| Crystal | Space group | Functional | Result |
|---|---|---|---|
| GeSi$_{3}$O$_{8}$ | No. 5 | MACE-MPA-0 (machine-learned potential) | volume of the unit cell 376.9 Å³; number of formula units Z 2 |
| kesterite-type Cu$_{2}$ZnSiTe$_{4}$ | - | HSE06 | volume of the unit cell 431.0 Å³; number of formula units Z 2 |
| TaSi$_{5}$Ge$_{6}$ | No. 21 | r²SCAN | volume of the unit cell (Z = 2) 531.3 Å³ |
| Li$_{3}$CuAt$_{4}$ | No. 121 | r2SCAN+rVV10 | volume of the unit cell (Z = 2) 540.2 Å³ |
| Mo$_{2}$Fe | No. 69 | EAM (force field) | volume of the unit cell 172.8 Å³; number of formula units Z 4; volume per atom 14.40 Å³ |
| Ti$_{6}$CrMnIr$_{4}$ | No. 38 | r²SCAN | volume of the unit cell (24 atoms) 343.2 Å³ |
| CuCo$_{2}$Ni | No. 139 | SevenNet-l3i5 (machine-learned potential) | volume of the unit cell (8 atoms) 88.82 Å³; volume per atom 11.10 Å³ |
| Cr$_{2}$ReO$_{6}$ | No. 162 | r²SCAN | volume of the unit cell 88.38 Å³; number of formula units Z 1 |
| Mg$_{4}$SeTe$_{3}$ | No. 25 | LDA | volume of the unit cell 249.3 Å³; number of atoms in the cell 8 |
| Gd2Mg15 | R-3m | PBE | volume of the unit cell (hexagonal axes, Z = 3) 1235 Å³ |
| TmTbFe$_{17}$ | No. 160 | PBE | volume of the unit cell (hexagonal axes, Z = 3) 758.7 Å³; volume per atom 13.31 Å³ |
| RuIrSi$_{2}$ | No. 123 | PBEsol | volume of the unit cell (4 atoms) 51.05 Å³ |
| Zr$_{4}$FeAl | No. 124 | r²SCAN | volume of the unit cell 241.7 Å³; number of formula units Z 2; volume per atom 20.14 Å³ |
| In6Se3S5 | Cm | r²SCAN | volume of the unit cell (28 atoms) 709.7 Å³ |
| MgHf$_{4}$Zn | No. 123 | MACE-MPA-0 (machine-learned potential) | volume of the unit cell 127.5 Å³; number of formula units Z 1 |
| C7H4I2Se | P21/m | r2SCAN+D3(BJ)-ATM | volume of the unit cell 445.7 Å³; number of atoms in the cell 28 |